First-principles data

4H-ZnS was studied in AM05, where its unit cell volume equals 153.2 Å³ and its number of formula units Z equals 4. Al2MoTi3N2 (P3m1) was studied in GGA-PBEsol, where its unit cell volume equals 102.7 Å³ and its number of formula units Z equals 1. Within r²SCAN, Mo6Ti10N15 (P4/mmm) is found to have a unit cell volume (Z = 1) of 306.6 Å³ and a volume per atom of 9.890 Å³. Cd2Ge3O8 (C2/m) was studied in HSE, where its volume of the unit cell equals 296.7 Å³, its number of formula units Z equals 2 and its volume per atom equals 11.41 Å³. ZrZnO3 (R3c) was studied in GGA-PBEsol, where its cell volume (hexagonal axes) equals 347.3 Å³ and its number of formula units Z equals 6. C6H4O4 (P21/c) was studied in rVV10, where its volume of the conventional unit cell (Z = 2) equals 271.6 Å³ and its volume per atom equals 9.700 Å³. cubic HgTe (F-43m) was studied in GGA-PBEsol, where its unit-cell volume (Z = 4) equals 275.8 Å³ and its volume per atom equals 34.47 Å³. Y3RhPt2InGe2 (Amm2) was studied in r²SCAN, where its unit cell volume (Z = 2) equals 358.9 Å³. SnCuLiMgS4 (I-4) was studied in rev-vdW-DF2, where its unit cell volume (Z = 2) equals 349.9 Å³ and its volume per atom equals 21.87 Å³. Within r²SCAN+D3(BJ), Ne (Fm-3m) (remark: doubtful: two programs disagree under rVV10) is found to have a unit cell volume (4 atoms) of 69.18 Å³. Within r²SCAN, TlPHS3 (C2/m) is found to have a volume of the unit cell of 537.4 Å³ and a number of formula units Z of 4. Ni2VSi2 (I4/mmm) was studied in MACE-MPA-0 (machine-learned potential), where its unit-cell volume (10 atoms) equals 123.8 Å³ and its volume per atom equals 12.38 Å³.